| Compound | Space group | Theory | Remark | Result |
|---|---|---|---|---|
| Hg3Zn5S7Se | P3m1 | Stillinger-Weber (force field) | - | unit cell volume 353.8 Å³; number of atoms in the cell 16; volume per atom 22.11 Å³ |
| WMo | Ama2, no. 40 | DFT (r2SCAN) | - | unit cell volume 257.2 Å³; number of atoms in the cell 16; volume per atom 16.07 Å³ |
| LaAu4Al3 | P4/mmm, no. 123 | HISS | - | unit cell volume 159.8 Å³; number of formula units Z 1 |
| Y4PTe3 | Pm-3m, no. 221 | PET-MAD-S 1.6 (machine-learned potential) | - | unit cell volume 221.0 Å³; number of atoms in the cell 8 |
| BaSrTi2O6 | Imm2 | MS1 | doubtful | unit cell volume (20 atoms) 250.8 Å³ |
| antiperovskite Sc3AlC | Pm-3m | DFT (r2SCAN) | - | unit cell volume (Z = 1) 91.25 Å³; volume per atom 18.25 Å³ |
| Y2PdTe | R3m | PET-OMat-S (machine-learned potential) | - | unit cell volume (hexagonal axes, Z = 3) 330.8 Å³ |
| LiHfON | I41md, no. 109 | r2SCAN+rVV10 | - | unit cell volume (16 atoms) 173.8 Å³ |
| TiHf3 | P4/mmm, no. 123 | DFT (r2SCAN) | - | unit cell volume 83.88 Å³; number of atoms in the cell 4 |
| LuCuSn2 | P4/nmm, no. 129 | PET-OMAD-S (machine-learned potential) | - | unit cell volume (Z = 2) 166.5 Å³; volume per atom 20.81 Å³ |
| MgHg2Se2S | P1 | N12 | - | unit cell volume (Z = 2) 322.1 Å³ |
| InFeGaF6 | C2 | DFT (r2SCAN) | - | unit cell volume 292.1 Å³; number of formula units Z 2; volume per atom 16.23 Å³ |